First-principles data

compound, symmetry, theory, bulk modulus [GPa], experiment
Mg₃RuPd₂InPb₂, #38, r²SCAN, 87, -
YInTe₂, #166, r2SCAN+rVV10, 34, -
Pd₃Ag₂Sb₂, #166, r²SCAN, 108, -
ordered AlP₀.₂₅As₀.₇₅, #121, GFN1-xTB (tight binding), 68, -
IrRu3, P63/mmc, GGA-PBEsol, 364, -
Sc₂Fe₃Ga₄, #69, r²SCAN, 105, -
yttrium dialuminide, #227, B3LYP, 79, bulk modulus = 80 GPa
γ'-MoC, P63/mmc, r2SCAN+rVV10, 354, -